monoclinic MgMnSr2O2Se2 (Cm); hybrid DFT (HSE06); total magnetic moment per atom: 0.0 μB per atom
Cs3LaSm2Te6 (C2/m); r2SCAN+rVV10; electron effective mass along b: 0.45 m_0; me*[100]: 0.45 m_0; conduction-band effective mass normal to the (001) plane: 0.63 m_0
In4GaP4As (I-4m2); DFT (LDA); min. optical phonon freq. at Γ (imag. as negative): 46.31 cm^-1
SiC2N4(110) with a ScPt(110) overlayer; r2SCAN+rVV10; minimum interfacial distance: 2.17 angstrom; dipole potential step across the interface: -0.814 eV
rhombohedral Ta9Hf7N24(40-41) (R-3); DFT (r2SCAN); electron work function: 3.6 eV
Rb4Mn3F10 (I4/mmm); r2SCAN+U; effective mass of conduction electrons within the a–b plane: 0.49 m_0; effective mass of electrons along the crystallographic c axis: 0.57 m_0
orthorhombic WMg3N3 (Cmcm); DFT (r2SCAN); centroid of the Mg-projected phonon DOS: 308 cm^-1; centroid of the W-projected phonon DOS: 147 cm^-1; centroid of the N-projected phonon DOS: 518 cm^-1
tetragonal Ga3Ni4Ca2Si (P-4m2); DFT (r2SCAN); occupation n_3p per Si atom: 3.1; silicon 3p band centre (filled states only, Fermi level at zero): -3.38 eV
monoclinic Zr2ON2 (C2); hybrid DFT (HSE06); calculated minimum direct band gap: 3.13 eV; calculated band gap with SOC: 3.13 eV
cubic SnCuRhHf (F-43m); r2SCAN-L; N(E) within ~0.2 eV of EF: 0.299 states/eV per atom; Fermi velocity averaged over the Fermi surface: 3.020 10⁵ m/s
orthorhombic CoFeO5P (Pnma), evaluated at temperature T = 600 K; r2SCAN+U; phonon thermal conductivity in the a direction inside one 100 nm grain: 1.5 W m-1 K-1; lattice thermal conductivity along the b axis within a single 100 nm grain: 2.4 W m-1 K-1; κL along c in a single 100 nm grain: 1.6 W m-1 K-1
tetragonal Ru3Hf2Y (P4/mmm); DFT (r2SCAN); perceptual lightness L*: 75; CIELAB red-green coordinate a*: 2; colour coordinate b*: 7; C*ab: 7
Ge2C (I41/amd), (110) surface, 7.4 Å film; hybrid DFT (HSE06); calculated E_gap: 0.0 eV
Mg2RhSi2 (C2/m); DFT (r2SCAN); unscreened Drude plasma frequency ħω_p: 4.12 eV; lowest principal unscreened plasma frequency: 3.21 eV; lowest plasmon energy: 17.01 eV; solar absorptance at zero transmittance: 45 %; T_vis of a 10 nm film: 32 %; spectral width of the hyperbolic regime: 0.00 eV
tetragonal Ga2Ag2La (I4/mmm); DFT (r2SCAN); plasma frequency: 5.39 eV; rms band velocity at the Fermi level: 7.02 ×10⁵ m/s; resistivity–mean free path product (ρλ): 12.9 ×10⁻¹⁶ Ω m²; ωp,min: 4.94 eV; ħω_p (max): 6.21 eV; ρ × λ (best axis): 10.1 ×10⁻¹⁶ Ω m²
tetragonal SnMn6CrN2 (P4/mmm); DFT (r2SCAN); d ln M/d ln V: 0.78; bulk modulus of elasticity: 105 GPa
trigonal CuI (P3m1); r2SCAN+rVV10; calculated smallest direct gap including spin–orbit coupling (SOC): 1.86 eV; vs lab value: CuI (sphalerite, F-43m): band gap 2.95 eV (298 K, direct)
orthorhombic MgH2OCl2(001) (Pnma), t_film = 16.9 Å; DFT (r2SCAN); surface ionisation energy: 6.0 eV
Sc2VInN (P4/mmm); DFT (r2SCAN); interband part of Im ε(ω) at a photon energy of 0.5 eV: 15; interband part of Im ε(ω) at a photon energy of 0.75 eV: 20; interband part of Im ε(ω) at a photon energy of 1 eV: 26; interband part of Im ε(ω) at a photon energy of 1.25 eV: 17; interband part of Im ε(ω) at a photon energy of 1.5 eV: 12; interband part of Im ε(ω) at a photon energy of 2 eV: 22
monoclinic V3Ca2O8(31-1) (C2/m), 2 O termination above VO; r2SCAN+U; energy of filled surface states above the top of the valence band: 0.24 eV; azimuthally averaged tensile surface stress: 0.5 N/m
amorphous O-Zr-Si (16.7 at.% Zr and 16.7 at.% Si, balance O), O(i) defect, site-averaged; hybrid DFT (HSE06) (remark: this method missed its lab check; a learned potential made the glass); vertical charge transition level above the VBM, charge +1 to 0: 3.56 eV; unrelaxed charge transition level, energy below E_CBM, +1 → 0 in the +1 geometry: 2.00 eV; vertical charge transition level above the VBM, charge -1 to -2: 3.84 eV; unrelaxed charge transition level, energy below E_CBM, -1 → -2 in the -1 geometry: 1.73 eV
monoclinic SeS2 (C2); r2SCAN+rVV10; E_above_hull: 65 meV per atom; E_coh per atom: 2.89 eV atom⁻¹; D_calc: 2.93 g/cc
Pt6ZnAl (P4/mmm); DFT (r2SCAN); modulus of rigidity: 88.2 GPa; Young modulus: 236 GPa; Poisson ratio: 0.34; D_calc: 17.8 g/cc; bulk modulus of elasticity: 242 GPa; universal anisotropy factor AU: 0.46
P63/mmc BaAgSb(10-12) on Pnma Ca2SiO4(110); r2SCAN+rVV10; ideal work of separation: 0.727 J/m2; minimum interfacial distance: 2.54 angstrom; dipole potential step across the interface: 2.41 eV